DFT-r2SCAN run on silica (SiO2) (P21/c, #14), at 300 kelvin finished: constant-volume volumetric heat capacity ρc_v = 1.73 MJ/(m³ K)
DFT-r2SCAN run on cesium metavanadate (CsVO3) (Pbcm, #57), at 300 kelvin finished: constant-volume volumetric heat capacity ρc_v = 1.65 MJ/(m³ K)